## AsSeBr (P21/m)
HSE06+D3(BJ) results
cell volume V: 151.5 Å³
number of formula units Z: 2
volume per atom: 25.24 Å³

## AlGaMgSe4 (R3m)
LDA results
cell volume V (hexagonal axes, Z = 3): 481.5 Å³